Calculated properties

Ca2Ag5Zn4 [Fmmm, #69] by DFT-r2SCAN → Zn quadrupolar coupling constant CQ (absolute value) 12.4 MHz, highest-frequency Zn NQR line 3.68 MHz